Computed values

r²SCAN+rVV10 gives amorphous Si53B25Sr22 oxynitride with 42% N (remark: a learned potential made the glass) a mean bond length of 1.984 Å and a formation energy of -2.149 eV/atom.